CuScZrSe4 in Imma, free holes | r2SCAN+SOC (remark: The undoped crystal's own electrons and holes change the coefficient by 10 μV/K or more up to 10¹⁹ per cm³ at 300 K, up to 10²⁰ at 600 K and up to 10²⁰ at 900 K, and the second set's often at heavier doping and lower temperature too. Those values, of which some even have their sign reversed, hang on the overlap, and on giving electrons and holes the same relaxation time. r2SCAN can close a real gap. HSE06 gives these bands a gap of 0.31 eV) | highest power factor over relaxation time (with a coefficient of at least 100 microvolt per K, 300 K) 4.2 ×10¹⁰ W/(m K² s) | highest power factor over relaxation time (with a coefficient of at least 100 microvolt per K, 600 K) 21 ×10¹⁰ W/(m K² s)
strontium lutetium oxide in Pnma, negative charge carriers (e⁻) | HSE06+SOC | highest power factor over relaxation time (300 K) 3.8 ×10¹⁰ W/(m K² s) | highest power factor over relaxation time (600 K) 11 ×10¹⁰ W/(m K² s) | highest power factor over relaxation time (900 K) 19 ×10¹⁰ W/(m K² s)